First-principles data

[DFT-r2SCAN] Sr2HoNbO6 (P21/c): unit cell volume (Z = 2) = 280.0 Å³
[PET-MAD-S 1.6 (machine-learned potential)] InGaAlAs3 (P3m1): conventional cell volume = 148.2 Å³, number of atoms in the cell = 6
[DFT-PBEsol] orthorhombic CoPtB2 (Amm2, orthorhombic): volume of the unit cell (Z = 2) = 72.92 Å³
[PET-OMat-S+D3(BJ) (machine-learned potential)] Zn6SSe3Te2 (P3m1): unit-cell volume = 287.3 Å³, number of atoms in the cell = 12
[DFT-PBE] monoclinic ZrTiGeSi3 (C2, monoclinic): volume of the unit cell = 192.0 Å³, number of formula units Z = 2
[DFT-r2SCAN] TiCu5Au4 (C2/m): unit cell volume (20 atoms) = 287.7 Å³
[vdW-DF3-opt2] cubic YB6 (Pm-3m, cubic): conventional cell volume = 67.83 Å³, number of formula units Z = 1
[DFT-PBEsol] trigonal HgPbBi2 (P3m1, trigonal): volume of the conventional unit cell = 154.3 Å³, number of atoms in the cell = 4